At the r²SCAN, harmonic, at constant volume level, Ti2CN (R-3m) shows a harmonic heat capacity at 298 K by r2SCAN of 70.4 J/(mol K).